Tl2TiF6 [Fm-3m]
functional: r2SCAN+rVV10
net magnetisation per formula unit: 0.00 μB

NiIrMg₂O₆ [P2₁/c, monoclinic]
functional: DFT-r2SCAN
magnetic moment: 2.95 μB/formula unit

Cr₃Tl₂O₁₂ [Pbcn, orthorhombic]
functional: r2SCAN+U
total magnetic moment per formula unit: 0.00 μB

Mn₃Nb₂Ti [P4/mmm, tetragonal]
functional: DFT-PBEsol
remark: doubtful
magnetic moment: 0.00 μB/formula unit

cerium monosilicide (CeSi) [Pnma, orthorhombic]
functional: BLYP
total magnetic moment: 1.0 μB/formula unit

Pb₂FeZrO₆ [Fm3̄m, cubic]
functional: DFT-PBEsol
remark: another spin order may be lower
magnetic moment per formula unit: 2.0 μB

Ti₂DyNaO₆ [Imm2, orthorhombic]
functional: DFT-r2SCAN
remark: 4f moments left out
magnetic moment: 0.00 μB/formula unit

Ru₄FeZr [F4̄3m, cubic]
functional: GAM
remark: another spin order may be lower
magnetic moment: 5.73 μB per formula unit

CdHg₄TeS₄ [I4̄, tetragonal]
functional: r2SCAN+rVV10
net magnetic moment: 0.00 μB per formula unit

CdBaSi [P6̄m2, hexagonal]
functional: DFT-PBEsol
magnetic moment per formula unit: 0.00 μB

Sr2NiTaO6 [Fm-3m]
functional: SCAN
net moment: 1.0 μB/formula unit

yttrium pyrogermanate (Y₂Ge₂O₇) [P4₃2₁2, tetragonal]
functional: DFT-r2SCAN
total magnetic moment per formula unit: 0.00 μB

Lu₃₁CaLiO₄₆ [P1, triclinic]
functional: DFT-r2SCAN
net magnetic moment: 0.00 μB/formula unit

CuSrBr₄ [I4/mcm, tetragonal]
functional: SCAN
remark: another spin order may be lower
net magnetisation per formula unit: 1.00 μB

MoS₈ [P1̄, triclinic]
functional: r2SCAN+D4
magnetic moment: 0.00 μB/formula unit

Pa₂ScTl₃Te₆ [C2/m, monoclinic]
functional: r2SCAN+rVV10
magnetic moment: 4.00 μB/formula unit